Compound, Symmetry, Case, Functional, Remark, Result
CsK₂Te₂, "P2₁/m, #11", -, r2SCAN+rVV10, -, heat of formation -1.1 eV per atom
Fe2Al2SiTe2, P21/m, -, r²SCAN, -, D_calc 5.20 g/cm^3; decomposition energy (negative if stable) 111 meV atom⁻¹; atomization energy per atom 3.98 eV per atom; total density of states (TDOS) at EF 0.20 per eV per atom
La₃PdSn₃Ge₂, "P-62m, #189", -, r²SCAN, -, V/N 26 Å^3/atom
UIrSi₃, "I4mm, #107", "(100) surface, film thickness 4.1 Å", MS0, -, magnetic moment 0.5 Bohr magnetons per atom
AgIn₃P₂Te₂, "P-4m2, #115", hole carriers, r2SCAN with spin–orbit coupling, "The undoped crystal's own electrons and holes change the coefficient by 10 μV/K or more up to 10¹⁹ per cm³ at 600 K and up to 10²⁰ at 900 K, and the second set's often at heavier doping and lower temperature too. Those values, of which some even have their sign reversed, hang on the gap, and on giving electrons and holes the same relaxation time. r2SCAN usually makes a gap too narrow. HSE06 gives these bands a gap of 0.60 eV", maximum S²σ/τ at 300 K 28 ×10¹⁰ W/(m K² s); maximum S²σ/τ at 600 K 49 ×10¹⁰ W/(m K² s); maximum S²σ/τ at 900 K 62 ×10¹⁰ W/(m K² s)
Y₆CoGa₂, "P-62m, #189", -, r²SCAN, -, Y 4d orbital occupancy per atom 2.0; band center ε_4d − EF of occupied Y states -1.36 eV; Co 3d orbital occupancy per atom 7.9; band center ε_3d − EF of occupied Co states -1.80 eV; Ga 4s orbital occupancy per atom 1.2; band center ε_4s − EF of occupied Ga states -6.03 eV
olivine-type Mg₂SiSe₄, -, vacancy on the Si sublattice (V_Si), r2SCAN with HSE06 band edges, -, number of unpaired electrons per defect of charge -3 1; number of unpaired electrons per defect of charge -4 0.00
Nd₃SbO₇, "Cmcm, #63", -, r²SCAN, without LO-TO splitting, highest optical phonon frequency at Γ 733 cm⁻¹